{"formula": "Ca₂MgAsP", "sg": "Cmc2₁", "case": "n-type conduction", "xc": "HSE06 + spin-orbit coupling", "(PF/τ)_max (300 K, abs(S) ≥ 100 μV/K) [×10¹⁰ W/(m K² s)]": 4.2, "(PF/τ)_max (600 K, abs(S) ≥ 100 μV/K) [×10¹⁰ W/(m K² s)]": 14}
{"formula": "Y₂MgRu₂", "sg": "P4/mbm", "xc": "r2SCAN", "magnetization M [μB/atom]": 0.1}
{"formula": "YFe₄Ge₂", "sg": "Pnnm", "xc": "PBEsol+DMFT at 600 K with a fixed double counting, paramagnetic", "band gap of the paramagnetic state from DMFT [eV]": 0.0, "mass enhancement m*/m from DFT+DMFT": 3.80, "γ per formula unit (DMFT) [mJ/(mol K²)]": 150.5, "max. local √⟨m_z²⟩ (DMFT) [Bohr magnetons]": 2.31, "largest long-lived local moment along one axis in paramagnetic DMFT [Bohr magnetons]": 1.70}
{"formula": "NiO2", "sg": "R-3m", "xc": "r2SCAN+U+rVV10", "band gap pressure coefficient [meV/GPa]": -54.0, "calculated dE_g/d ln V [eV]": 2.58, "calculated dE_g^dir/d ln V [eV]": 1.76, "bulk modulus (K) [GPa]": 47.9}
{"formula": "Mn6SbO12", "sg": "R-3", "case": "at 300 K", "xc": "r2SCAN+U", "phonon frequency below which 50% of the heat is carried [cm^-1]": 63, "phonon frequency below which 90% of the heat is carried [cm^-1]": 194}
{"formula": "Ni8ZnGe2", "sg": "C2/m", "xc": "r2SCAN", "Ge NQCC (absolute value) [MHz]": 29.7, "highest NQR transition frequency for Ge [MHz]": 4.70}
{"formula": "alpha-BeI₂", "sg": "Ibam", "case": "Cu dopant on a Be site (CuBe)", "xc": "r2SCAN+rVV10 with HSE06 band edges", "E(0/+) - E_VBM [eV]": 0.28, "E_CBM - E(0/+) [eV]": 4.50, "E(-/0) - E_VBM [eV]": 1.58, "E_CBM - E(-/0) [eV]": 3.20}
{"formula": "MgNbOsAl", "sg": "F4̄3m", "case": "at 300 K", "xc": "r2SCAN", "phonon frequency below which 50% of the heat is carried [cm^-1]": 80, "phonon frequency below which 90% of the heat is carried [cm^-1]": 150}
{"formula": "V₄C₂PS", "sg": "P6̄m2", "xc": "r2SCAN", "optical dielectric constant (real part, 633 nm)": 0.35, "absorptive part ε2 of the complex permittivity for 633 nm light": 18}
{"formula": "Cs₂TlInI₄", "sg": "P2/m", "xc": "r2SCAN+rVV10", "average Bader charge of Cs [e]": 0.80, "average Bader charge of Tl [e]": 0.61, "average Bader charge of In [e]": 0.64, "average Bader charge of I [e]": -0.71}
{"formula": "UCo5", "sg": "R-3m", "xc": "r2SCAN", "DOS(EF) (with SOC) [per eV per atom]": 0.94}
{"formula": "In3AlSb4", "sg": "P-43m", "xc": "GW (G0W0@r2SCAN)", "calculated band-gap energy [eV]": 0.8}
{"formula": "Li₈PbO₆", "sg": "R3̄", "case": "valence-band holes", "xc": "r2SCAN + spin-orbit coupling", "maximum S²σ/τ at 300 K [×10¹⁰ W/(m K² s)]": 36, "maximum S²σ/τ at 600 K [×10¹⁰ W/(m K² s)]": 47, "maximum S²σ/τ at 900 K [×10¹⁰ W/(m K² s)]": 45}
{"formula": "Ba3CrO6", "sg": "Cmc21", "xc": "r2SCAN", "F_vib including zero-point energy at 50 K [meV atom⁻¹]": 55, "F_vib including zero-point energy at 100 K [meV atom⁻¹]": 50, "F_vib including zero-point energy at 200 K [meV atom⁻¹]": 33, "F_vib including zero-point energy at 298 K [meV atom⁻¹]": 7, "F_vib including zero-point energy at 600 K [meV atom⁻¹]": -110, "F_vib including zero-point energy at 1000 K [meV atom⁻¹]": -321}
{"formula": "Ca₂AuGa₅", "sg": "Cmcm", "xc": "r2SCAN", "Ca 3d partial density of states at the Fermi level per eV per Ca atom": 0.31, "Au 5d partial density of states at the Fermi level per eV per Au atom": 0.052, "Ga 4s partial density of states at the Fermi level per eV per Ga atom": 0.048, "Ga 4p partial density of states at the Fermi level per eV per Ga atom": 0.26}
{"formula": "Co3Se4", "sg": "C2/m", "xc": "r2SCAN", "average Bader charge of Co [e]": 0.63, "average Bader charge of Se [e]": -0.47}